Calculated properties

scheelite-type lithium ytterbium fluoride / r²SCAN and HSE06 / static dielectric constant: 7.6
Mg2Si2AsP3 (C2) / r²SCAN+rVV10 / density: 2.66 g/cm³ / energy above competing phases: 2 meV/atom / cohesive energy: 3.86 eV/atom
Ag<sub>3</sub>VSe<sub>4</sub> (P-43m), neutral Ag-site vacancy, 32-atom cell, from the pure elements / PET-OMat-S (machine-learned potential) / formation energy: 0.47 eV
Sr<sub>3</sub>PbTi<sub>2</sub>O<sub>9</sub> (P-3m1) / HSE06+BSE / binding energy of the lowest direct exciton: 0.643 eV / energy of the lowest bright exciton: 3.664 eV / onset of strong absorption (10 per μm): 3.623 eV / reflectance at 589 nm: 16.27 % / refractive index at 589 nm: 2.352
sodium hydrazinidoborane (P2<sub>1</sub>/c) / r²SCAN shifted to the HSE06 gap / onset of direct absorption at 1 per μm: 5.88 eV / computed onset above band gap: 0.03 eV / onset of direct absorption at 10 per μm: 6.51 eV / direct absorption at 589 nm: 0.00 per μm / efficiency of an ideal solar cell 0.5 μm thick by direct absorption: 0.0 %
HfRh<sub>2</sub>Cu (P4/mmm) / HSE06 (remark: doubtful: it includes the strain energy of another functional's geometry) / formation energy: -0.83 eV/atom
ordered ScTiGe<sub>0.5</sub>Si<sub>0.5</sub> (P4mm) / r2SCAN / nearest neighbours (Ti–Si): 2.69 Å / nearest neighbours (Ti–Ge): 2.74 Å / nearest neighbours (Sc–Ge): 2.83 Å / nearest neighbours (Sc–Si): 2.83 Å
Sr<sub>3</sub>SnH<sub>2</sub> (Cmcm) / r²SCAN+rVV10 / mean electron effective mass: 0.26 m_e
Ba<sub>6</sub>Si<sub>2</sub>Bi (Immm) / r2SCAN / plasma frequency: 1.15 eV / rms Fermi velocity: 2.86 ×10⁵ m/s / resistivity times mean free path: 115 ×10⁻¹⁶ Ω m² / lowest plasma frequency: 0.80 eV / highest plasma frequency: 1.55 eV / resistivity times mean free path along best axis: 67.0 ×10⁻¹⁶ Ω m²
Rb<sub>2</sub>Na<sub>3</sub>IO<sub>6</sub> (C2/m) / r²SCAN shifted to the HSE06 gap / onset of direct absorption at 1 per μm: 4.71 eV / computed onset above band gap: 0.74 eV / onset of direct absorption at 10 per μm: 5.37 eV / direct absorption at 589 nm: 0.00 per μm / efficiency of an ideal solar cell 0.5 μm thick by direct absorption: 0.0 %
RhCu<sub>2</sub>Zn<sub>4</sub> (Cmmm) / r2SCAN / permittivity at 633 nm (ε1): -14 / permittivity at 633 nm (ε2): 17
Ba<sub>0.754</sub>Ca<sub>0.246</sub>O (Fm-3m), statistically disordered mixed crystal / HSE06 / computed band gap: 3.63 eV
TaSbO<sub>4</sub> (Pna2<sub>1</sub>) / r2SCAN / electrons per atom (filled shells, Ta 5d): 2.3 / band centre from the valence band top (filled shells, Ta 5d): -4.05 eV / electrons per atom (filled shells, Sb 5s): 1.6 / band centre from the valence band top (filled shells, Sb 5s): -5.83 eV / electrons per atom (filled shells, Sb 5p): 1.4 / band centre from the valence band top (filled shells, Sb 5p): -3.68 eV
Sr<sub>3</sub>Nb<sub>2</sub>O<sub>7</sub> (I4/mmm), (103) surface, terminated by a half-occupied layer of O, with Sr beneath / r2SCAN / outer atoms move out from slab middle (O): -0.10 Å
WO(PO<sub>4</sub>) (Pna2<sub>1</sub>) / r²SCAN+U / density: 4.99 g/cm³
Ba<sub>2</sub>CuF<sub>6</sub> (I4/mmm) / r2SCAN / electron density of states mass: 7.0 m_e / effective density of conduction states at 300 K: 4.6e+20 per cm³ / distance to the next conduction band of its spin: 3.79 eV / hole mass: 1.8 m_e / hole density of states mass: 3.5 m_e / effective density of valence states at 300 K: 1.6e+20 per cm³